[r2SCAN] Ba6Ga5O [R-3c]: hull distance = 0.0 meV atom⁻¹, cohesion energy = 3.32 eV per atom, D(EF) = 0.40 per eV per atom, bare linear specific-heat coefficient γb = 11.3 mJ/(mol K²), mass density = 5.29 g/cm³
[r2SCAN] Mg2Pd3Bi2 [R3m]: hull distance = 40 meV atom⁻¹, cohesion energy = 3.36 eV per atom, D(EF) = 0.37 per eV per atom, bare linear specific-heat coefficient γb = 6.09 mJ/(mol K²), mass density = 9.26 g/cm³, formation energy with SOC = -0.420 eV per atom
[r2SCAN] BaSc2As2O [P4/mmm]: hull distance = 38 meV atom⁻¹, cohesion energy = 5.23 eV per atom, D(EF) = 0.15 per eV per atom, bare linear specific-heat coefficient γb = 2.04 mJ/(mol K²), mass density = 4.93 g/cm³
[r2SCAN] LaIrIn4 [Cmcm]: hull distance = 0.0 meV atom⁻¹, cohesion energy = 4.02 eV per atom, D(EF) = 0.34 per eV per atom, bare linear specific-heat coefficient γb = 4.74 mJ/(mol K²), mass density = 9.16 g/cm³, formation energy with SOC = -0.573 eV per atom
[r2SCAN] Cu3Ti8S16 [C2/m]: hull distance = 39 meV atom⁻¹, cohesion energy = 4.92 eV per atom, D(EF) = 0.42 per eV per atom, bare linear specific-heat coefficient γb = 26.7 mJ/(mol K²), mass density = 3.82 g/cm³
[r2SCAN] ScNi2Zn3 [P6/mmm]: hull distance = 18 meV atom⁻¹, cohesion energy = 3.32 eV per atom, D(EF) = 0.59 per eV per atom, bare linear specific-heat coefficient γb = 8.28 mJ/(mol K²), mass density = 7.03 g/cm³
[r2SCAN] Fe7Co [Immm]: hull distance = 3 meV atom⁻¹, cohesion energy = 4.74 eV per atom, D(EF) = 0.58 per eV per atom, bare linear specific-heat coefficient γb = 10.96 mJ/(mol K²), mass density = 8.05 g/cm³
[r2SCAN] LiSrNp2O8 [C2/m]: hull distance = 108 meV atom⁻¹, cohesion energy = 5.74 eV per atom, D(EF) = 0.53 per eV per atom, bare linear specific-heat coefficient γb = 14.9 mJ/(mol K²), mass density = 6.53 g/cm³, formation energy with SOC = -2.882 eV per atom
[r2SCAN] LuIr2 [Fd-3m]: hull distance = 21 meV atom⁻¹, cohesion energy = 7.07 eV per atom, D(EF) = 0.55 per eV per atom, bare linear specific-heat coefficient γb = 3.93 mJ/(mol K²), mass density = 17.88 g/cm³, formation energy with SOC = -0.893 eV per atom
[r2SCAN] Y3Mg3RhIr2 [P-62m]: hull distance = 3 meV atom⁻¹, cohesion energy = 4.83 eV per atom, D(EF) = 0.49 per eV per atom, bare linear specific-heat coefficient γb = 10.35 mJ/(mol K²), mass density = 7.46 g/cm³, formation energy with SOC = -0.678 eV per atom
[r2SCAN] InZr5S8 [C2/m]: hull distance = 59 meV atom⁻¹, cohesion energy = 5.56 eV per atom, D(EF) = 0.54 per eV per atom, bare linear specific-heat coefficient γb = 17.9 mJ/(mol K²), mass density = 4.44 g/cm³
[r2SCAN] ScMg15 [P-6m2]: hull distance = 6 meV atom⁻¹, cohesion energy = 1.86 eV per atom, D(EF) = 0.45 per eV per atom, bare linear specific-heat coefficient γb = 17.0 mJ/(mol K²), mass density = 1.87 g/cm³
[r2SCAN] Ti2Pt9Ge [P4/mmm]: hull distance = 44 meV atom⁻¹, cohesion energy = 6.06 eV per atom, D(EF) = 0.30 per eV per atom, bare linear specific-heat coefficient γb = 8.4 mJ/(mol K²), mass density = 17.6 g/cm³, formation energy with SOC = -0.669 eV per atom
[r2SCAN] Sr2Au3ZnSn4 [P-4m2]: hull distance = 0.0 meV atom⁻¹, cohesion energy = 3.39 eV per atom, D(EF) = 0.33 per eV per atom, bare linear specific-heat coefficient γb = 7.8 mJ/(mol K²), mass density = 8.74 g/cm³, formation energy with SOC = -0.562 eV per atom
[r2SCAN+rVV10] KUTiTe5 [Pmma]: hull distance = 21 meV atom⁻¹, cohesion energy = 4.00 eV per atom, D(EF) = 0.30 per eV per atom, bare linear specific-heat coefficient γb = 5.68 mJ/(mol K²), mass density = 6.20 g/cm³, formation energy with SOC = -0.961 eV per atom
[r2SCAN] LaCu2Zn4 [I4/mmm]: hull distance = 95 meV atom⁻¹, cohesion energy = 2.73 eV per atom, D(EF) = 0.31 per eV per atom, bare linear specific-heat coefficient γb = 5.18 mJ/(mol K²), mass density = 7.76 g/cm³
[r2SCAN] FeNi7Pd2 [P2/m]: hull distance = 100 meV atom⁻¹, cohesion energy = 4.51 eV per atom, D(EF) = 0.96 per eV per atom, bare linear specific-heat coefficient γb = 22.6 mJ/(mol K²), mass density = 9.66 g/cm³
[r2SCAN] Zr4PtCu3 [Pmm2]: hull distance = 35 meV atom⁻¹, cohesion energy = 5.41 eV per atom, D(EF) = 0.73 per eV per atom, bare linear specific-heat coefficient γb = 13.76 mJ/(mol K²), mass density = 8.65 g/cm³, formation energy with SOC = -0.391 eV per atom
[r2SCAN] HfNi6Si4 [P-6m2]: hull distance = 0.0 meV atom⁻¹, cohesion energy = 5.46 eV per atom, D(EF) = 0.67 per eV per atom, bare linear specific-heat coefficient γb = 17.4 mJ/(mol K²), mass density = 8.12 g/cm³, formation energy with SOC = -0.642 eV per atom
[r2SCAN] Y2VPt3Ge4 [P-4m2]: hull distance = 36 meV atom⁻¹, cohesion energy = 5.43 eV per atom, D(EF) = 0.31 per eV per atom, bare linear specific-heat coefficient γb = 7.2 mJ/(mol K²), mass density = 9.95 g/cm³, formation energy with SOC = -0.869 eV per atom
[r2SCAN] Sr2Ni3P3 [Immm]: hull distance = 93 meV atom⁻¹, cohesion energy = 4.30 eV per atom, D(EF) = 0.45 per eV per atom, bare linear specific-heat coefficient γb = 8.40 mJ/(mol K²), mass density = 5.45 g/cm³
[r2SCAN] WCrMn [Imma]: hull distance = 201 meV atom⁻¹, cohesion energy = 4.69 eV per atom, D(EF) = 0.98 per eV per atom, bare linear specific-heat coefficient γb = 6.93 mJ/(mol K²), mass density = 12.51 g/cm³, formation energy with SOC = 0.204 eV per atom
[r2SCAN] Sr2YAg2 [P4/mbm]: hull distance = 93 meV atom⁻¹, cohesion energy = 2.84 eV per atom, D(EF) = 0.67 per eV per atom, bare linear specific-heat coefficient γb = 7.85 mJ/(mol K²), mass density = 5.07 g/cm³
[r2SCAN] FeRh4Zn2Ga [P4/mmm]: hull distance = 12 meV atom⁻¹, cohesion energy = 4.55 eV per atom, D(EF) = 0.33 per eV per atom, bare linear specific-heat coefficient γb = 6.24 mJ/(mol K²), mass density = 10.42 g/cm³
[r2SCAN] GdNiAl4Ge2 [R-3m]: hull distance = 0.0 meV atom⁻¹, cohesion energy = 4.40 eV per atom, D(EF) = 0.17 per eV per atom, bare linear specific-heat coefficient γb = 3.20 mJ/(mol K²), mass density = 5.24 g/cm³
[r2SCAN] Sr2Zn3Ga4Ge [P-4m2]: hull distance = 54 meV atom⁻¹, cohesion energy = 2.72 eV per atom, D(EF) = 0.32 per eV per atom, bare linear specific-heat coefficient γb = 7.6 mJ/(mol K²), mass density = 5.88 g/cm³
[r2SCAN] Fe4GaAl5 [Pmmm]: hull distance = 91 meV atom⁻¹, cohesion energy = 4.09 eV per atom, D(EF) = 0.38 per eV per atom, bare linear specific-heat coefficient γb = 8.9 mJ/(mol K²), mass density = 5.49 g/cm³
[r2SCAN] Mn2Pd3In [Cmmm]: hull distance = 23 meV atom⁻¹, cohesion energy = 4.06 eV per atom, D(EF) = 0.30 per eV per atom, bare linear specific-heat coefficient γb = 4.20 mJ/(mol K²), mass density = 9.59 g/cm³
[r2SCAN] K3Cu2ZnF9 [P-3m1]: hull distance = 23 meV atom⁻¹, cohesion energy = 3.83 eV per atom, D(EF) = 0.10 per eV per atom, bare linear specific-heat coefficient γb = 3.5 mJ/(mol K²), mass density = 4.09 g/cm³
[r2SCAN] CrNiAs [Pnma]: hull distance = 0.0 meV atom⁻¹, cohesion energy = 4.01 eV per atom, D(EF) = 0.20 per eV per atom, bare linear specific-heat coefficient γb = 1.38 mJ/(mol K²), mass density = 7.67 g/cm³
[r2SCAN] Mg4GaSi3 [Pmm2]: hull distance = 109 meV atom⁻¹, cohesion energy = 3.01 eV per atom, D(EF) = 0.33 per eV per atom, bare linear specific-heat coefficient γb = 6.16 mJ/(mol K²), mass density = 2.76 g/cm³
[r2SCAN] SrRu3Sn6 [Cmcm]: hull distance = 4 meV atom⁻¹, cohesion energy = 4.31 eV per atom, D(EF) = 0.42 per eV per atom, bare linear specific-heat coefficient γb = 10.0 mJ/(mol K²), mass density = 7.85 g/cm³, formation energy with SOC = -0.279 eV per atom